Within GFN1-xTB (tight binding), AlGa₃P₂As₂ [Cm] is found to have a unit cell volume (16 atoms) of 363.3 Å³. Ni₃Au₃Ag₂ [Fmm2] was studied in PBEsol, where its unit cell volume equals 465.0 Å³ and its number of atoms in the cell equals 32. Within r2SCAN, BaSr₄Ca [P3̄m1] is found to have a unit cell volume (6 atoms) of 328.4 Å³. Hf5C2N3 [R-3m] was studied in vdW-DF-C09, where its unit cell volume (hexagonal axes) equals 354.8 Å³, its number of atoms in the cell equals 30 and its volume per atom equals 11.83 Å³. Within HSE06, CuRhAl₂ [P4/mmm] is found to have a unit cell volume (4 atoms) of 52.70 Å³. Within r2SCAN, CaLaMgTaO₆ [Pc] is found to have a unit cell volume of 246.0 Å³, a number of formula units Z of 2 and a volume per atom of 12.30 Å³. Within SevenNet-0 (machine-learned potential), RuPt₆Ni [P4/mmm] is found to have a unit cell volume of 119.3 Å³ and a number of atoms in the cell of 8. Y3RhAgPdGa3 [P-6] was studied in r²SCAN+D3(BJ), where its unit cell volume (9 atoms) equals 175.4 Å³. pretulite (scandium orthophosphate) was studied in PBEsol, where its unit cell volume equals 250.5 Å³, its number of formula units Z equals 4 and its volume per atom equals 10.44 Å³. Within SevenNet-l3i5+D3(BJ) (machine-learned potential), LiNa2SbI6 [P4/m] is found to have a unit cell volume (Z = 1) of 366.8 Å³. Within SevenNet-l3i5 (machine-learned potential), RuIr₄ [R3̄m] is found to have a unit cell volume (hexagonal axes, 15 atoms) of 215.8 Å³ and a volume per atom of 14.39 Å³. Within PBEsol, Sr₂ScNbO₆ [P4/mmm] is found to have a unit cell volume (10 atoms) of 131.4 Å³. rocksalt indium(III) arsenide [Fm3̄m] was studied in GFN1-xTB (tight binding), where its unit cell volume (Z = 4) equals 155.8 Å³ and its volume per atom equals 19.48 Å³. Within PET-OMat-S (machine-learned potential), DyCuSn [P6₃mc] is found to have a unit cell volume (6 atoms) of 129.3 Å³ and a volume per atom of 21.56 Å³. Within PET-OMAD-S (machine-learned potential), YGaN2 [P-4m2] is found to have a unit cell volume of 57.72 Å³ and a number of formula units Z of 1. phosphorus pentabromide [P6₃/mmc] was studied in optB86b-vdW, where its unit cell volume equals 376.1 Å³ and its number of atoms in the cell equals 12. Within r2SCAN, TaNbCo₄ [Cmc2₁] (remark: doubtful) is found to have a unit cell volume of 311.6 Å³ and a number of atoms in the cell of 24. Within HSE06, Zr2CuAu3In2 [P-4m2] is found to have a unit cell volume (8 atoms) of 149.8 Å³. Ru₈Ga [I4/mmm] was studied in r2SCAN, where its unit cell volume equals 246.3 Å³, its number of formula units Z equals 2 and its volume per atom equals 13.68 Å³. Within PET-OMat-S (machine-learned potential), Ga₂NP [P3m1] is found to have a unit cell volume of 64.49 Å³, a number of formula units Z of 1 and a volume per atom of 16.12 Å³. AlGaS2F2 [Pm] was studied in vdW-DF-cx, where its unit cell volume equals 116.9 Å³ and its number of formula units Z equals 1. ZnSnN2 [Cm] was studied in r2SCAN, where its unit cell volume equals 108.7 Å³ and its number of formula units Z equals 2. Within LDA, TiMoN₂ [P4/mmm] is found to have a unit cell volume of 37.71 Å³, a number of atoms in the cell of 4 and a volume per atom of 9.427 Å³. Pd₈B₃C [P422] was studied in PBEsol, where its unit cell volume (12 atoms) equals 138.3 Å³.